DFT results

At the DFT-HSE06 level, ScYAl$_{2}$N$_{4}$ [P2/m, monoclinic] shows a unit cell volume (Z = 1) of 84.49 Å³.